Computed values

At the r²SCAN level, Sc₄Ni₃Ga (R-3m) shows an rms Fermi velocity of 4.79 10⁵ m/s, an unscreened plasma frequency along a of 4.51 eV, a plasma energy along the b direction of 4.51 eV and an ω_p (E ∥ c) of 4.01 eV.